monoclinic V3S4 (space group C2/m, No. 12) / r2SCAN / net moment: 0.0 μB per atom
trigonal GaOs4Mn (space group P-3m1, No. 164) / r2SCAN / net moment: 0.0 μB per atom
monoclinic HgRb2Ge (space group C2/m, No. 12) / r²SCAN+rVV10 / net moment: 0.0 μB per atom
tetragonal Ti3CuLa2Sr2O12 (space group P4/mmm, No. 123) / r²SCAN+U / net moment: 0.0 μB per atom
monoclinic PuRb2F7 (space group C2/c, No. 15) / r²SCAN+U / net moment: 0.3 μB per atom
tetragonal Eu4As2O (space group I4/mmm, No. 139) / r²SCAN+rVV10 / net moment: 4.0 μB per atom
triclinic BiCuO5As (space group P-1, No. 2) / r²SCAN+U / net moment: 0.0 μB per atom
Li4CaZn2 (space group Cmmm) / r2SCAN / net moment: 0.0 μB per atom
tetragonal MoNiSr2O6 / r²SCAN+U / net moment: 0.0 μB per atom
tetragonal Al2CoIr2MoTi2 (space group P-4m2, No. 115) / PBEsol / net moment: 0.0 μB per atom
rhombohedral CeSc6In9B16O48 (space group R-3, No. 148) / HSE06 (remark: the magnetic order is undecided) / net moment: 0.0 μB per atom
triclinic TiICl2 (space group P-1, No. 2) / r²SCAN+U+rVV10 (remark: the magnetic order is undecided) / net moment: 0.2 μB per atom
NbTe2 (space group R3m) / r²SCAN+rVV10 / net moment: 0.3 μB per atom
Sr8Sb5Br (space group I-4) / r²SCAN+rVV10 / net moment: 0.0 μB per atom
monoclinic C8H4MnO4 (space group P2/c, No. 13) / r²SCAN+rVV10 / net moment: 0.0 μB per atom
K3Ce2HfS6 (space group C2/m) / r²SCAN+rVV10 / net moment: 0.0 μB per atom